Task: estimate the r²SCAN result for the (001) surface of SrSeO4 (space group I41/a).
Answer: VBM depth below vacuum 7.51 eV

Task: estimate the r2SCAN+U+rVV10 result for the (111) surface of CoAuF6 (space group P-1) (ending in F (out of CoAuF2) over half a plane of F, half a plane of F, CoAuF (out of CoAuF2) and 2 F, from the bulk band edges).
Answer: VBM depth below vacuum 9.65 eV

Task: estimate the r²SCAN result for the (011) surface of SrCuScTe3 (space group Cmcm).
Answer: VBM depth below vacuum 4.81 eV

Task: estimate the r2SCAN+U+rVV10 result for the (010) surface of CsMoTcO7 (space group Cmc21).
Answer: VBM depth below vacuum 7.02 eV

Q: What does HSE give for the (010) surface of BaGa4Se7 (space group Pc) (ending in half a plane of Se over BaGaSe, from the bulk band edges)?
A: The VBM depth below vacuum is 6.45 eV.

Task: estimate the r2SCAN+rVV10 result for the (110) surface of Cs2Pt2NiSe4 (space group Fmmm) (5.7 Å film).
Answer: VBM depth below vacuum 3.62 eV

Task: estimate the r²SCAN result for the (10-10) surface of hexagonal BaBr2 (space group P-62m) (21.9 Å film).
Answer: VBM depth below vacuum 6.94 eV

Task: estimate the r²SCAN result for the (011) surface of BaMn2O4 (space group Pbcn).
Answer: VBM depth below vacuum 4.57 eV